Computed values

[r2SCAN] Ba2Au4ZnGaIn2 (C222, #21), (001) in-plane biaxial strain of +2%: strain energy = 2.362 meV atom⁻¹, average in-plane stress (tensile positive) = 0.784 GPa